Simulation summary

[rVV10] TlAs (P4/nmm): cell volume (Z = 2) = 106.2 Å³
[vdW-DF2] GeO₈ScSiTa (I4̄m2): cell volume = 278.3 Å³, number of atoms in the cell = 24, volume per atom = 11.60 Å³
[r2SCAN+rVV10] Cl₉Ge₃KRb₂ (P2₁/m): volume of the conventional unit cell (30 atoms) = 867.9 Å³, volume per atom = 28.93 Å³
[r2SCAN meta-GGA] ordered Sn₀.₅Ge₀.₅Se₂ (P4̄2₁m): volume of the unit cell (12 atoms) = 309.4 Å³
[DFT-LDA] cubic CaF₂: cell volume = 150.6 Å³, number of formula units Z = 4
[r2SCAN meta-GGA] ordered AlP₀.₄As₀.₂Sb₀.₄ (R3m): volume of the unit cell (hexagonal axes) = 731.2 Å³, number of atoms in the cell = 30
[DFT (PBEsol)] Nb₂Sn (Fmmm) (remark: doubtful: it relaxed to a cell whose proportions differ from the given one's by over 8%): cell volume (Z = 4) = 224.3 Å³, volume per atom = 18.69 Å³
[r2SCAN0] AlO₆Ta₂ (Cmmm): cell volume (Z = 4) = 380.2 Å³, volume per atom = 10.56 Å³
[HSE06 hybrid DFT] Ag2ZnPbTe4 (I-42m): cell volume V = 530.5 Å³, number of atoms in the cell = 16
[rev-vdW-DF2] monoclinic TaTe₂ (C2/m): volume of the unit cell = 474.7 Å³, number of formula units Z = 6
[r2SCAN meta-GGA] HgIrLa₂Rh₂ (C2/m): cell volume = 241.6 Å³, number of atoms in the cell = 12
[r2SCAN meta-GGA] Ca₂CoMgS₄ (Pmm2): volume of the unit cell (8 atoms) = 163.7 Å³
[r2SCAN meta-GGA] C14 Laves phase CaCd₂: cell volume = 298.7 Å³, number of formula units Z = 4
[DFT (PBEsol)] ordered Ga₀.₅Al₀.₅As₀.₈₇₅Sb₀.₁₂₅ (Pm): unit cell volume = 376.2 Å³, number of atoms in the cell = 16
[MACE-MPA-0 (machine-learned potential)] Cr₃Ge₂Mn₅Si₂W₄ (Fmm2): conventional cell volume = 817.0 Å³, number of formula units Z = 4
[PET-OMat-S (machine-learned potential)] bcc In: unit cell volume (2 atoms) = 55.31 Å³
[PET-OMat-S (machine-learned potential)] Bi₂O₂Se (I4/mmm): unit-cell volume (10 atoms) = 190.6 Å³
[DFT (PBEsol)] N₇Sc₆Y (R3̄m): unit-cell volume (hexagonal axes, Z = 3) = 487.9 Å³
[HSE06 hybrid DFT] ordered PbSe₀.₅S₁.₅ (Pmc2₁): unit cell volume (12 atoms) = 294.1 Å³
[DFT (PBEsol)] cubic Ag₂O (Pn3̄m): volume of the conventional unit cell (Z = 2) = 104.1 Å³
[MACE-MPA-0+D3(BJ) (machine-learned potential)] chalcopyrite AgAlSe₂: volume of the conventional unit cell = 388.9 Å³, number of formula units Z = 4
[PBE+D3(BJ)] chalcopyrite MgN₂Si (I4̄2d): volume of the conventional unit cell (16 atoms) = 170.2 Å³
[BLYP] B₂O₁₀Pb₄S (P2₁/c) (remark: it relaxed far from the starting structure): unit-cell volume (68 atoms) = 1117 Å³
[r2SCAN+U] As₂CoMoO₆ (I4̄2d): conventional cell volume (Z = 8) = 1214 Å³
[TM] Cd₂In₆O₁₂Sr₂Te (Fmm2): cell volume (92 atoms) = 1994 Å³, volume per atom = 21.67 Å³
[MACE-MPA-0 (machine-learned potential)] ordered In₀.₅Al₀.₅N (Pmc2₁): cell volume V (8 atoms) = 104.2 Å³, volume per atom = 13.03 Å³
[r2SCAN meta-GGA] La2AgP2O (C2/m): conventional cell volume (24 atoms) = 508.1 Å³
[r2SCAN meta-GGA] AgK₃O₂ (P4₂/mcm): unit cell volume = 240.8 Å³, number of formula units Z = 2
[r2SCAN meta-GGA] UPt2Si2 (P4/nmm): unit-cell volume = 175.2 Å³, number of formula units Z = 2, volume per atom = 17.52 Å³
[r2SCAN meta-GGA] AlGaSe₆Zn₃ (R3): unit cell volume (hexagonal axes, 33 atoms) = 790.4 Å³, volume per atom = 23.95 Å³
[r2SCAN+rVV10] O₆SbTh₃ (R3m): cell volume V (hexagonal axes, 60 atoms) = 1001 Å³, volume per atom = 16.68 Å³
[DFT (PBE)] AsBr₂CsSn₂ (P6̄m2): volume of the conventional unit cell = 207.6 Å³, number of formula units Z = 1